* Mn2SiO4 in I-42d: r²SCAN unit cell volume (28 atoms) 342.4 Å³, volume per atom 12.23 Å³
* CaMg2Au4Zn in R-3m: r²SCAN unit cell volume (hexagonal axes, 24 atoms) 461.8 Å³, volume per atom 19.24 Å³
* RhBiS in P2_13: PET-OMAD-S (machine-learned potential) unit cell volume (Z = 4) 228.6 Å³
* PdAg2S in Cmcm: r²SCAN unit cell volume 277.9 Å³, number of formula units Z 4, volume per atom 17.37 Å³
* wurtzite InN in P6_3mc: WC unit cell volume 63.53 Å³, number of atoms in the cell 4, volume per atom 15.88 Å³
* NiAs-type ZrTe in P63/mmc: PBEsol unit cell volume (Z = 2) 92.59 Å³
* HfZrTiPtS8 in P2/m: rev-vdW-DF2 unit cell volume 246.6 Å³, number of atoms in the cell 12, volume per atom 20.55 Å³
* Li2CaSnGeTe4 in Cm: r2SCANh unit cell volume 511.6 Å³, number of atoms in the cell 18
* MnZnF4 in P2_1/c: r²SCAN (remark: not the ground state) unit cell volume 147.7 Å³, number of formula units Z 2, volume per atom 12.31 Å³
* Na2InGaTe4 in Amm2: PBEsol unit cell volume 569.4 Å³, number of formula units Z 2
* Heusler TiCo2Sn in Fm-3m: vdW-DF-C09 unit cell volume 218.7 Å³, number of atoms in the cell 16
* Lu2SbTe in R-3m: r2SCAN+rVV10 unit cell volume (hexagonal axes) 328.2 Å³, number of atoms in the cell 12
* CrSi in P2_13: rev-vdW-DF2 unit cell volume 96.00 Å³, number of atoms in the cell 8
* Ca2LaAu2 in P4/mbm: PBEsol unit cell volume (10 atoms) 268.7 Å³
* PrPd5Al2 in I4/mmm: r²SCAN unit cell volume (16 atoms) 261.8 Å³, volume per atom 16.36 Å³
* Cu4In2SnSb in Pm: PBEsol unit cell volume (8 atoms) 140.7 Å³